r2SCAN+rVV10 predicts that C2/m Al2O3(100) on Fm-3m Cu(100) (remark: this method missed its lab check) has a film's through-thickness static dielectric constant κ of 8.12.